DFT results

MgSn₂Sb₂ [Cmc2₁, #36] | r2SCAN+rVV10 | unscreened plasma energy of the conduction electrons 2.89 eV | smallest eigenvalue of the unscreened plasma frequency tensor 1.79 eV | energy of the lowest plasmon mode 13.93 eV | −ε′/ε″ (633 nm) 0.08 | percentage of solar radiation absorbed by an opaque slab 33 % | VLT (10 nm film) 11 %